DFT results

Tl2Cu2O3 in C2/m by r2SCAN+rVV10 → unit cell volume (Z = 2) 230.4 Å³
Fe₂OsAl₂Si₃ in P1̄, #2 by r2SCAN meta-GGA → conventional cell volume (Z = 2) 205.0 Å³, volume per atom 12.81 Å³
AlAsO₄ (aluminum orthoarsenate) in C222₁, #20 by HSE06 hybrid DFT → volume of the unit cell 387.3 Å³, number of atoms in the cell 24
CuAu-I ordered InGaAs₂ by DFT-LDA → volume of the conventional unit cell 99.39 Å³, number of formula units Z 1